At the HSE12s level, MoRuIrO6 (P3m1) (-0.5% biaxial strain in the (0001) plane) shows a magnetic moment of 0.21 μB/atom. According to DFT (r2SCAN), Fe₂RuSi (Pmmm) has a permittivity at 633 nm (ε1) of 2.8 and a permittivity at 633 nm (ε2) of 31. At the DFT (r2SCAN) level, Cs2LaGdO4 (P-3m1) shows a formation energy of -2.79 eV/atom. According to r²SCAN+rVV10, AsS (Pbcn) has an exfoliation energy of 26.4 meV/Å², an exfoliation energy of 114 meV/atom, a layer ionisation energy of 5.22 eV, a layer electron affinity of 3.56 eV and a layer thickness between outermost nuclei of 3.24 Å.